Calculated properties

GGA-PBE predicts that α-PbO2-type TiO2 has a unit-cell volume (12 atoms) of 126.0 Å³. PET-OMat-S (machine-learned potential) predicts that VTaP2 in #44 has a unit-cell volume (8 atoms) of 117.5 Å³ and a volume per atom of 14.69 Å³. HSE06+D3 gives InYO3 in #148 a unit-cell volume (hexagonal axes, 30 atoms) of 398.1 Å³. PET-OMAD-S (machine-learned potential) gives Al3PtSr in #42 a unit-cell volume of 408.8 Å³ and a number of atoms in the cell of 20. GGA-PBEsol predicts that Ge3TiO8 in #10 has a unit-cell volume of 116.7 Å³ and a number of formula units Z of 1. r²SCAN gives Li2O2 in Pnnm a unit-cell volume of 71.04 Å³, a number of atoms in the cell of 8 and a volume per atom of 8.880 Å³. r²SCAN predicts that PbInLa12Mg2 in #1 has a unit-cell volume of 542.7 Å³, a number of atoms in the cell of 16 and a volume per atom of 33.92 Å³. r2SCANh predicts that TlLa3C in #221 has a unit-cell volume of 145.1 Å³ and a number of atoms in the cell of 5. r2SCAN+rVV10 predicts that PdAg3YO4 in #146 has a unit-cell volume (hexagonal axes) of 1248 Å³ and a number of formula units Z of 9. PBE+D3(BJ) gives Ga4N3P in #187 a unit-cell volume of 141.3 Å³ and a number of atoms in the cell of 8. B3LYP gives Ca4LaO10B3 in #8 a unit-cell volume (Z = 2) of 477.4 Å³ and a volume per atom of 13.26 Å³. PET-OMAD-S (machine-learned potential) predicts that PtSi in #194 has a unit-cell volume (4 atoms) of 62.70 Å³. GGA-PBEsol gives Cu2CoBaO4 in #123 a unit-cell volume of 115.6 Å³ and a number of formula units Z of 1. r²SCAN predicts that SiO2 in #14 has a unit-cell volume (Z = 24) of 1159 Å³. r2SCAN+rVV10 predicts that CoSnPb in P4/mbm has a unit-cell volume of 229.2 Å³ and a number of formula units Z of 4. GGA-PBEsol gives Al7P2As4Sb in #160 a unit-cell volume (hexagonal axes) of 964.2 Å³ and a number of atoms in the cell of 42.